First-principles data

According to r2SCAN meta-GGA, In6HfMg5 in No. 71 has an unscreened plasma frequency of 5.26 eV, an rms band velocity at the Fermi level of 7.64 ×10⁵ m/s, a ρλ of 14.5 ×10⁻¹⁶ Ω m², a lowest plasma frequency ωp of 4.81 eV, a ħω_p (max) of 5.55 eV and a ρλ product along the best axis of 13.1 ×10⁻¹⁶ Ω m².
At the r2SCAN+rVV10 level, UHgMgI6 in No. 149 shows a shortest Mg–I distance of 2.93 Å, a shortest U–I distance of 3.02 Å and a shortest Hg–I distance of 3.64 Å.
At the r2SCAN + spin-orbit coupling level, Hg2Ge2AsP3 in No. 5 (remark: The undoped crystal's own electrons and holes change the coefficient by 10 μV/K or more up to 10¹⁸ per cm³ at 300 K, up to 10¹⁹ at 600 K and up to 10¹⁹ at 900 K, and the second set's often at heavier doping and lower temperature too. Those values, of which some even have their sign reversed, hang on the gap, and on giving electrons and holes the same relaxation time. r2SCAN usually makes a gap too narrow. HSE06 gives these bands a gap of 0.49 eV) shows a S (undoped, third-best conducting axis, 300 K) of -153 uV/K, a S (undoped, third-best conducting axis, 600 K) of -94 uV/K and a S (undoped, third-best conducting axis, 900 K) of -74 uV/K.
At the r2SCAN meta-GGA level, Al3YLa in No. 63 shows a computed band gap of 0.00 eV.
At the r2SCAN meta-GGA level, Ti9InGa2 in P4/mmm shows a shortest Ti–Ga distance of 2.82 Å, a first-neighbor distance r(Ti–Ti) of 2.83 Å and a shortest Ti–In distance of 2.89 Å.
According to r2SCAN+SOC, YCu2Sn in I4/mmm (on the lattice of YRh2Sn) has an electronic DOS in a window of about ±0.2 eV centered on the Fermi energy of 0.320 states/eV per atom and a ⟨vF⟩ of 7.553 10⁵ m/s.
At the r2SCAN meta-GGA level, Cu2NaF6 in No. 12 shows a volume per atom of 12.3 Å³/atom.
At the DFT-LDA level, Ti2ZnN in P63/mmc (+2% biaxial strain in the (0001) plane) shows an electronic DOS in a window of about ±0.2 eV centered on the Fermi energy of 0.499 states/eV per atom.
According to r2SCAN meta-GGA, AgRh2Ca3 in No. 123 has a zz component of the Rh electric-field-gradient tensor in its principal axis system of 2.85 ×10²¹ V/m² and an EFG asymmetry (Rh) of 0.00.
According to r2SCAN meta-GGA, Si on Sc's site next to Si on Sc's site in cubic Sc2O3 in Ia-3 has a (3+/2+) charge transition level above the VBM of -0.02 eV, a (2+/0) charge transition level above the VBM of 4.13 eV and a (0/2-) charge transition level above the VBM of 4.45 eV.
According to r2SCAN+rVV10, Li2TeCl6 in No. 162 has a computed direct gap Eg,dir with spin-orbit coupling included of 2.61 eV.
At the r2SCAN meta-GGA level, Be8BC2N in No. 123 shows a K0 of 189 GPa.
At the r2SCAN meta-GGA level, TiMnCu4Ga2 in P4/mmm shows a K0 of 139 GPa.
According to PBEsol+SOC, Eu substituting for Ba in BaPt4In in F-43m (1 in 4) has an electronic DOS in a window of about ±0.4 eV centered on the Fermi energy of 0.643 states/eV per atom, a net spin magnetic moment per cell of 6.444 Bohr magnetons, a maximum atom-resolved spin moment of 6.324 Bohr magnetons and a magnitude of the largest atomic orbital magnetic moment of 0.672 Bohr magnetons.
At the r2SCAN meta-GGA level, Au2Mg3Sr2 in No. 12 shows a zz component of the Sr electric-field-gradient tensor in its principal axis system of -4.64 ×10²¹ V/m², an EFG asymmetry (Sr) of 0.69, an absolute value of eQV_zz/h at the strontium nucleus of 34.2 MHz and a highest-frequency Sr NQR line of 5.48 MHz.
According to r2SCAN meta-GGA, Mn2CoBa3O9 in No. 12 has an average on-site plus induced spin moment μs per Co of 0.87 Bohr magnetons and an average on-site plus induced spin moment μs per Mn of 2.82 Bohr magnetons.
According to r2SCAN+U, BaFeNpO5 in C2/c has an E_above_hull of 127 meV/atom and a volumetric mass density of 6.58 g/cm3.
According to r2SCAN meta-GGA, GaNi6Mo in No. 123 has a shear elastic modulus of 97.5 GPa, an E of 256 GPa, a negative ratio of transverse to axial strain of 0.31, a volumetric mass density of 9.50 g/cm3, a bulk modulus of elasticity of 226 GPa and a universal anisotropy index A^U of 0.51.
At the r2SCAN, with independent particles level, Sr5Nb5O17 in Pnnm shows an imaginary refractive index k of the film at 365 nm of 0.02 and a film refractive index at 365 nm of 2.37.
At the r2SCAN meta-GGA level, Al12MgY4 in No. 229 shows a zz component of the Y electric-field-gradient tensor in its principal axis system of 3.99 ×10²¹ V/m², an EFG asymmetry (Y) of 0.00 and a zz component of the Mg electric-field-gradient tensor in its principal axis system of 0.00 ×10²¹ V/m².
At the HSE12 level, XA-type AlFeMn2 (using the Mn2FeGa cell parameters) (remark: doubtful) shows a lowest q = 0 optical phonon frequency ν_opt (minus sign if imaginary) of 162.5 cm-1.
At the r2SCAN meta-GGA level, Zn7Ir2Ba3 in No. 139 shows a computed SOC-corrected band gap of 0.00 eV.
According to AM05, Al3BP3Sb in No. 38 has an electron band mass of 0.34 m_0.
According to HSE06 hybrid DFT, BiMg2S in No. 166 has a lowest q = 0 optical phonon frequency ν_opt (minus sign if imaginary) of 90.63 cm-1.
According to r2SCAN+rVV10, Ba4AuS3 in Pmmm has a bulk resistivity times mean free path along the axis where the product is largest of 64.5 ×10⁻¹⁶ Ω m² and a degree of spin polarization of the current of 26 %.
According to HSE06 + spin-orbit coupling, the InGaAs (6.25% In)/InAlAs (6.25% In) heterojunction, (110) orientation, at the in-plane lattice constant of GaAs has a conduction band offset of In0.0625Al0.9375As with respect to In0.0625Ga0.9375As of 0.172 eV, a valence band offset of In0.0625Ga0.9375As with respect to In0.0625Al0.9375As of 0.522 eV, a computed band gap of In0.0625Ga0.9375As of 1.203 eV and a computed band gap of In0.0625Al0.9375As of 1.897 eV.
According to SevenNet-0 (machine-learned potential), Ca3AsF3 in P21/m has a lowest q = 0 optical phonon frequency ν_opt (minus sign if imaginary) of -65.85 cm-1.
At the HSE06 hybrid DFT level, a vacant germanium site in ZnCu2GeSe2S2 in No. 31 shows a (2+/+) charge transition level above the VBM of 0.24 eV, a (2+/+) charge transition level below the CBM of 1.22 eV, a (+/-) charge transition level above the VBM of 0.64 eV and a (+/-) charge transition level below the CBM of 0.81 eV.
According to r2SCAN meta-GGA, CuHF3 in No. 14 has a volume per atom of 10.4 Å³/atom.
According to r2SCAN+rVV10, Y6GeTe2Se3 in No. 12 has a L* of 57, an a* value of -3, a color parameter b* of -3 and a colour coordinate C* (CIELAB) of 4.
According to r2SCAN+rVV10, RhAg5Br12 in No. 12 has a magnetic polarization J of 0.095 T and a spin polarization at the Fermi level of -57 %.
At the vdW-DF2 level, Ir2Ca2GeSi in No. 99 shows an electronic DOS in a window of about ±0.4 eV centered on the Fermi energy of 0.490 states/eV per atom.